| compound | symmetry | method | remark | net magnetic moment [μB/formula unit] |
|---|---|---|---|---|
| PbGa4O8 | C2/m | r²SCAN+rVV10 | - | 0.00 |
| Ir3Co | I4/mmm | GGA-PBEsol | - | 1.21 |
| Li5Cu3Te4 | P-43m | r²SCAN+rVV10 | - | 0.00 |
| Hf2Zr2Ti | Cmcm | r²SCAN | - | 0.00 |
| rhombohedral perovskite BiAlO3 | - | r²SCAN+rVV10 | - | 0.00 |
| Gd3(BO3)S3 | P-1 | r²SCAN | - | 0.00 |
| Pd5Tl3 | Pmma | revTPSS | - | 0.00 |
| C12H25Cl3CuN4 | R3 | r²SCAN+rVV10 | - | 1.00 |
| Sc5ZrCu4 | P4mm | r²SCAN | the magnetic order is undecided | 0.76 |
| Heusler ScCu2In | Fm-3m | GGA-PBE | - | 0.00 |
| Gd7LuO12 | I212121 | r²SCAN | - | 7.0 |
| Ca2CuO3 | Immm | revPBE+D3 | in its own antiferromagnetic order | 0.00 |